Q: What does CAM-B3LYP give for tetragonal Na₂Se₄SiZn (space group I-4, No. 82)?
A: The calculated smallest direct gap is 5.896 eV.

Task: estimate the r2SCAN result for orthorhombic Cu₅Y₃ (space group Cmcm, No. 63) (elements: metals) (remark: another defect is cheaper).
Answer: energy of the cheapest swap of two unlike atoms 2.46 eV